We ran RPBE on orthorhombic GeSi7 (Amm2) and found that its conventional cell volume is 340.3 Å³, its number of formula units Z is 2 and its volume per atom is 21.27 Å³.
We ran HSE06+D3 on rutile-type MnF2 and found that its unit-cell volume (Z = 2) is 77.76 Å³.
We ran r²SCAN on FeCo3Ni2 (P-62m) and found that its unit cell volume is 64.56 Å³, its number of atoms in the cell is 6 and its volume per atom is 10.76 Å³.
We ran r²SCAN on monoclinic Cu4Ag (C2/m) and found that its volume of the conventional unit cell (Z = 2) is 127.0 Å³.
When hexagonal NbPtLi2O2 (P-6m2) is calculated with r²SCAN, the conventional cell volume (6 atoms) is 66.42 Å³ and the volume per atom is 11.07 Å³.
We ran r²SCAN on KLi(N3)2 (C2/m) and found that its volume of the unit cell is 232.2 Å³ and its number of formula units Z is 2.
We ran r²SCAN on cubic CaB6 (Pm-3m) and found that its cell volume V is 70.94 Å³ and its number of formula units Z is 1.
When rhombohedral Ga5As2Sb3 (R-3m) is calculated with r²SCAN, the conventional cell volume (hexagonal axes) is 652.7 Å³ and the number of atoms in the cell is 30.